According to r2SCAN+rVV10 with HSE06 band edges, I-42d MgGeP2(001) on P42/nmc HfO2(001) has a valence offset (film less substrate) of 3.29 eV and a conduction offset (film less substrate) of -0.93 eV. At the DFT-PBEsol level, Ga2SSeTe (Cm) (remark: without LO-TO splitting) shows a highest zone-center phonon of 328 cm⁻¹.